- ordered CdS$_{0.2}$Se$_{0.8}$ in I4/m, No. 87: PET-OMat-S (machine-learned potential) modulus of rigidity (Hill average) 30.30 GPa, aggregate Young's modulus Y (VRH) 77.95 GPa, elastic stiffness constant C$_{11}$ 103.3 GPa, elastic stiffness constant C$_{12}$ 40.23 GPa, elastic stiffness constant C$_{13}$ 38.43 GPa, elastic stiffness constant C$_{33}$ 106.7 GPa
- Co$_{2}$Al$_{2}$Sn in P$\bar{3}$m1, No. 164: PET-OMat-S (machine-learned potential) modulus of rigidity (Hill average) 66.06 GPa, aggregate Young's modulus Y (VRH) 169.6 GPa, elastic stiffness constant C$_{11}$ 222.8 GPa, elastic stiffness constant C$_{12}$ 99.41 GPa, elastic stiffness constant C$_{13}$ 71.25 GPa, elastic stiffness constant C$_{33}$ 244.5 GPa
- Li$_{3}$AgSc$_{8}$Ni$_{4}$ in I4/mmm, No. 139: PET-OMat-S (machine-learned potential) modulus of rigidity (Hill average) 31.09 GPa, aggregate Young's modulus Y (VRH) 79.52 GPa, elastic stiffness constant C$_{11}$ 119.0 GPa, elastic stiffness constant C$_{12}$ 48.44 GPa, elastic stiffness constant C$_{13}$ 39.38 GPa, elastic stiffness constant C$_{33}$ 69.83 GPa
- Mo$_{2}$IrAg$_{2}$Pt$_{3}$ in Pmm2, No. 25: PET-OMat-S (machine-learned potential) modulus of rigidity (Hill average) 68.08 GPa, aggregate Young's modulus Y (VRH) 184.6 GPa, isotropic Poisson ratio (VRH) 0.356, v$_{L}$ (polycrystal) 4.410 km/s, polycrystalline transverse sound velocity 2.085 km/s, Debye characteristic temperature from elastic data 278.9 K
- MgSn2P2 in Cmc21: MACE-MPA-0 (machine-learned potential) modulus of rigidity (Hill average) 16.71 GPa, aggregate Young's modulus Y (VRH) 42.56 GPa, isotropic Poisson ratio (VRH) 0.273, v$_{L}$ (polycrystal) 3.560 km/s, polycrystalline transverse sound velocity 1.989 km/s, Debye characteristic temperature from elastic data 224.1 K
- TaMoCr$_{2}$C$_{2}$ in Pm, No. 6: SevenNet-l3i5 (machine-learned potential) modulus of rigidity (Hill average) 78.09 GPa, aggregate Young's modulus Y (VRH) 212.9 GPa, isotropic Poisson ratio (VRH) 0.363, v$_{L}$ (polycrystal) 6.170 km/s, polycrystalline transverse sound velocity 2.859 km/s, Debye characteristic temperature from elastic data 421.9 K
- ordered AlAs$_{0.5}$P$_{0.5}$ in P$\bar{6}$m2, No. 187, 3/3 superlattice: PET-MAD-S 1.6 (machine-learned potential) modulus of rigidity (Hill average) 35.68 GPa, aggregate Young's modulus Y (VRH) 95.23 GPa, isotropic Poisson ratio (VRH) 0.335, v$_{L}$ (polycrystal) 6.082 km/s, polycrystalline transverse sound velocity 3.032 km/s, Debye characteristic temperature from elastic data 393.1 K
- YCuMg$_{5}$ in P4/mmm, No. 123: PET-OMat-S (machine-learned potential) modulus of rigidity (Hill average) 21.50 GPa, aggregate Young's modulus Y (VRH) 54.98 GPa, elastic stiffness constant C$_{11}$ 59.63 GPa, elastic stiffness constant C$_{12}$ 36.56 GPa, elastic stiffness constant C$_{13}$ 28.16 GPa, elastic stiffness constant C$_{33}$ 67.49 GPa
- BaCuO$_{4}$ in P$\bar{1}$, No. 2: DFT-PBEsol modulus of rigidity (Hill average) 19.11 GPa, aggregate Young's modulus Y (VRH) 51.26 GPa, isotropic Poisson ratio (VRH) 0.342, v$_{L}$ (polycrystal) 3.912 km/s, polycrystalline transverse sound velocity 1.919 km/s, Debye characteristic temperature from elastic data 265.4 K
- Cs$_{2}$UO$_{2}$Br$_{4}$ in C2/m, No. 12: DFT-PBEsol modulus of rigidity (Hill average) 4.63 GPa, aggregate Young's modulus Y (VRH) 12.39 GPa, isotropic Poisson ratio (VRH) 0.337, v$_{L}$ (polycrystal) 1.956 km/s, polycrystalline transverse sound velocity 0.971 km/s
- Zr$_{2}$WRu$_{3}$Si$_{3}$ in Amm2, No. 38: MACE-MPA-0 (machine-learned potential) modulus of rigidity (Hill average) 85.88 GPa, aggregate Young's modulus Y (VRH) 228.8 GPa, isotropic Poisson ratio (VRH) 0.332, v$_{L}$ (polycrystal) 6.123 km/s, polycrystalline transverse sound velocity 3.071 km/s, Debye characteristic temperature from elastic data 413.3 K
- La$_{4}$Lu$_{2}$O$_{9}$ in P3m1, No. 156: PET-OMAD-S (machine-learned potential) (remark: doubtful: it relaxed to a cell whose proportions differ from the given one's by over 8%) modulus of rigidity (Hill average) 114.2 GPa, aggregate Young's modulus Y (VRH) 271.4 GPa, elastic stiffness constant C$_{11}$ 333.6 GPa, elastic stiffness constant C$_{12}$ 66.52 GPa, elastic stiffness constant C$_{13}$ 83.82 GPa, elastic stiffness constant C$_{33}$ 200.8 GPa